First-principles data

| compound | symmetry | functional | remark | net magnetic moment [μB per formula unit] |
|---|---|---|---|---|
| NiBe4Ge | #216 | r²SCAN | - | 0.00 |
| tetragonal Sr2CoWO6 | - | r²SCAN+rVV10 | not the ground state | 3.0 |
| Li4Hg2P2Se | #164 | r²SCAN+rVV10 | - | 0.00 |
| NaMnF3 | #160 | r²SCAN+U | - | 0.00 |
| α-Li3N | - | r²SCAN | - | 0.00 |
| La4As3 | #220 | r²SCAN+rVV10 | - | 0.00 |
| MoP5O15 | #11 | r²SCAN+U+rVV10 | - | 1.00 |
| NaLi2AgTa4O12 | #71 | r²SCAN | - | 0.00 |
| NaRaNiGe | #63 | r²SCAN | - | 0.00 |
| Rb2KNaO2 | #72 | r²SCAN+rVV10 | - | 0.00 |
| Mg2Cu3Si-type Mn2Co3Ge | - | r²SCAN | - | 12.8 |
| Al2SiS | #122 | r²SCAN | - | 0.00 |